Calculations on orthorhombic AgCaSb (No. 62) (ε_biax = +1.5% in the (001) plane, all other strains zero) with DFT-HSE06 yield an optical absorption threshold at 10 per micron of 1.834 eV, a power reflection coefficient at 589 nm of 40.56 %, a RI at 589 nm of 4.347, an extinction coefficient k at 589 nm of 0.815, a RI at 193 nm of 1.137 and an extinction coefficient k at 193 nm of 1.748.
Calculations on ZnHgV2O7 (C2) with mBJ yield an optical absorption threshold at 10 per micron of 3.460 eV, a power reflection coefficient at 589 nm of 15.02 %, a RI at 589 nm of 2.266, an extinction coefficient k at 589 nm of 0.000, a RI at 193 nm of 1.842 and an extinction coefficient k at 193 nm of 1.408.
Calculations on monoclinic ordered In0.375Ga0.5Al0.125P (No. 6) with DFT-PBEsol yield an optical absorption threshold at 10 per micron of 2.415 eV, a power reflection coefficient at 589 nm of 35.49 %, a RI at 589 nm of 3.933, an extinction coefficient k at 589 nm of 0.226, a RI at 193 nm of 1.234 and an extinction coefficient k at 193 nm of 2.613.
With DFT-r2SCAN, we obtain for rhombohedral TlIF6 (No. 166) an optical absorption threshold at 10 per micron of 4.073 eV, a power reflection coefficient at 589 nm of 8.519 %, a RI at 589 nm of 1.824, an extinction coefficient k at 589 nm of 0.000, a RI at 193 nm of 1.957 and an extinction coefficient k at 193 nm of 0.105.
With evGW@r2SCAN, we obtain for orthorhombic ordered MgS0.25Se0.5Te0.25 (No. 42) an optical absorption threshold at 10 per micron of 5.321 eV, a power reflection coefficient at 589 nm of 12.24 %, a RI at 589 nm of 2.076, an extinction coefficient k at 589 nm of 0.000, a RI at 193 nm of 3.189 and an extinction coefficient k at 193 nm of 1.067.
Calculations on orthorhombic ordered In0.625Ga0.375N (No. 21) with mBJ yield an optical absorption threshold at 10 per micron of 3.693 eV, a power reflection coefficient at 589 nm of 22.00 %, a RI at 589 nm of 2.766, an extinction coefficient k at 589 nm of 0.038, a RI at 193 nm of 2.796 and an extinction coefficient k at 193 nm of 2.092.
With DFT-HSE06, we obtain for Mg2ZnCdO4 (C2/m) an optical absorption threshold at 10 per micron of 4.558 eV, a power reflection coefficient at 589 nm of 9.711 %, a RI at 589 nm of 1.905, an extinction coefficient k at 589 nm of 0.000, a RI at 193 nm of 2.129 and an extinction coefficient k at 193 nm of 0.447.
With DFT-r2SCAN, we obtain for monoclinic Mg3CaGe8O20 (No. 6) an optical absorption threshold at 10 per micron of 5.111 eV, a power reflection coefficient at 589 nm of 9.713 %, a RI at 589 nm of 1.905, an extinction coefficient k at 589 nm of 0.000, a RI at 193 nm of 2.101 and an extinction coefficient k at 193 nm of 0.394.
With SG4, we obtain for monoclinic AuAgSiSSe2 (No. 4) (remark: doubtful: the cells may differ in a second way, such as a distortion that only some of them made, so their differences needn't come from the stated change) an optical absorption threshold at 10 per micron of 2.636 eV, a power reflection coefficient at 589 nm of 24.38 %, a RI at 589 nm of 2.949, an extinction coefficient k at 589 nm of 0.071, a RI at 193 nm of 1.703 and an extinction coefficient k at 193 nm of 1.641.
With sX-LDA, we obtain for orthorhombic CuLuO3 (No. 57) an optical absorption threshold at 10 per micron of 3.168 eV, a power reflection coefficient at 589 nm of 20.26 %, a RI at 589 nm of 2.637, an extinction coefficient k at 589 nm of 0.000, a RI at 193 nm of 1.595 and an extinction coefficient k at 193 nm of 0.566.
Calculations on ZnCdSbN3 (Cm) with DFT-r2SCAN yield an optical absorption threshold at 10 per micron of 2.061 eV, a power reflection coefficient at 589 nm of 21.86 %, an extinction coefficient k at 589 nm of 0.487 and a RI at 193 nm of 2.256.